First-principles data

La3Sn7 in Cmmm by PBEsol + spin-orbit coupling -> SC gap 0.29 meV, spread in the pairing gap Δ 25 %, λL 70 nm, superconducting coherence length 210 nm, Sommerfeld constant γ including the electron-phonon factor (1 + λ) 24 mJ/(K² mol of formula units), sum of the spin-up and spin-down DOS at the Fermi energy 0.63 per eV per atom
NiAs-type RhTe by PBEsol + spin-orbit coupling -> SC gap 0.39 meV, spread in the pairing gap Δ 78 %, λL 46 nm, superconducting coherence length 200 nm, Sommerfeld constant γ including the electron-phonon factor (1 + λ) 4.7 mJ/(K² mol of formula units), sum of the spin-up and spin-down DOS at the Fermi energy 0.60 per eV per atom
ThNiIn in P-62m by DFT (r2SCAN) -> SC gap 0.036 meV, λL 80 nm, superconducting coherence length 1500 nm, Sommerfeld constant γ including the electron-phonon factor (1 + λ) 5.6 mJ/(K² mol of formula units), sum of the spin-up and spin-down DOS at the Fermi energy 0.56 per eV per atom, intraband plasma frequency Ωp 2.9 eV
TaW in Fd-3m by PBEsol + spin-orbit coupling -> SC gap 0.017 meV, λL 29 nm, superconducting coherence length 6100 nm, Sommerfeld constant γ including the electron-phonon factor (1 + λ) 5.1 mJ/(K² mol of formula units), sum of the spin-up and spin-down DOS at the Fermi energy 0.80 per eV per atom, intraband plasma frequency Ωp 7.8 eV
SrHg2In2 in I4/mmm by DFT (r2SCAN) -> SC gap 0.15 meV, λL 43 nm, superconducting coherence length 870 nm, Sommerfeld constant γ including the electron-phonon factor (1 + λ) 7.1 mJ/(K² mol of formula units), sum of the spin-up and spin-down DOS at the Fermi energy 0.37 per eV per atom, intraband plasma frequency Ωp 5.8 eV